TaNbS4 [Pm] by rev-vdW-DF2 => unit cell volume 115.6 Å³, number of formula units Z 1
CdHgZn6Se8 [Cm] by DFT-PBEsol => conventional cell volume (32 atoms) 764.1 Å³, volume per atom 23.88 Å³
NbW3Co8 [P-4m2] by hybrid DFT (HSE06) => volume of the conventional unit cell (Z = 1) 155.1 Å³
Nb2V3Ru [Cmmm] by DFT (r2SCAN) => unit cell volume (Z = 2) 177.5 Å³
SrMgPtGe2 [I-4m2] by DFT (r2SCAN) => volume of the conventional unit cell (Z = 2) 204.9 Å³
KNaLiNiO2 [I-4m2] by DFT (r2SCAN) => unit cell volume 175.8 Å³, number of formula units Z 2
YZnGe [P63/mmc] by DFT (r2SCAN) => volume of the unit cell 241.4 Å³, number of atoms in the cell 12
NaCaCd4 [F-43m] by DFT (r2SCAN) => unit-cell volume 591.6 Å³, number of atoms in the cell 24
Li2BaMgP2O8 [P-3m1] by SevenNet-0+D3(BJ) (machine-learned potential) => cell volume 167.9 Å³, number of atoms in the cell 14, volume per atom 11.99 Å³
Y5Pt2Bi [I4/mcm] by DFT (r2SCAN) => volume of the conventional unit cell 839.7 Å³, number of formula units Z 4, volume per atom 26.24 Å³
RuPt3 [P4/nmm] by DFT (r2SCAN) => cell volume V 119.1 Å³, number of formula units Z 2
InGa3N3Sb [P3m1] by DFT (r2SCAN) => unit cell volume 135.1 Å³, number of atoms in the cell 8